* LuSeCl in Pmmn, No. 59: HSE06 hybrid DFT calculated layer band gap 3.19 eV
* Cu2Mg5Cd3I18 (copper magnesium cadmium iodide) in P321, No. 150, (10-11) surface plane: r2SCAN+rVV10 surface energy 0.2 J/m²